Computed values

Q: What does DFT (r2SCAN) give for ordered Ta2Ge0.5Si0.5 in P4/mcc, No. 124?
A: The shear modulus μ is 112 GPa, the Young's modulus E is 288 GPa, the ν is 0.28, the crystal density is 13.9 g/cc, the bulk modulus under hydrostatic loading is 221 GPa and the universal anisotropy index A^U is 0.22.

Task: estimate the DFT (r2SCAN) result for Pb8Te in R-3m.
Answer: E_f 0.0 eV atom⁻¹

Task: estimate the DFT (r2SCAN) result for CrCuMnS4 in Imma, No. 74.
Answer: E_f -0.9 eV atom⁻¹

Task: estimate the BEEF-vdW result for BaCaCu4O6 in P21/m (remark: doubtful: the gap is so narrow that the bands may be inverted).
Answer: average electron effective mass 1.08 m_0